crystal, symmetry, theory, remark, energy relative to the P-3m1 structure [meV/atom]
TiW2, Fd-3m, HSE06, doubtful: it includes the strain energy of another functional's geometry, 92.82